First-principles data

[r2SCAN+U+rVV10] HfVCl6 (space group P-31c) (remark: without scattering by spins): r2SCAN+U phonon thermal conductivity in the a direction at 300 K from Boltzmann transport theory = 3.06 W/(m K), lattice thermal conductivity along the b axis at 300 K (BTE, r2SCAN+U) = 3.06 W/(m K), phonon thermal conductivity in the c direction at 300 K from the BTE with r2SCAN+U force constants = 0.75 W/(m K), r2SCAN+U BTE mean phonon thermal conductivity at 300 K neglecting phonon-isotope scattering = 2.31 W/(m K), lattice thermal conductivity along the most conductive direction at 300 K (dispersion-corrected r2SCAN+U) = 3.1 W/(m K)
[r2SCAN+U] usovite-type Ba2CaCoF14V2 (remark: without scattering by spins): r2SCAN+U phonon thermal conductivity in the a direction at 300 K from Boltzmann transport theory = 1.07 W/(m K), lattice thermal conductivity along the b axis at 300 K (BTE, r2SCAN+U) = 1.44 W/(m K), phonon thermal conductivity in the c direction at 300 K from the BTE with r2SCAN+U force constants = 1.25 W/(m K), largest eigenvalue of κ_lat (r2SCAN+U, phonon BTE, T = 300 K) = 1.44 W/(m K), r2SCAN+U BTE mean phonon thermal conductivity at 300 K neglecting phonon-isotope scattering = 1.26 W/(m K)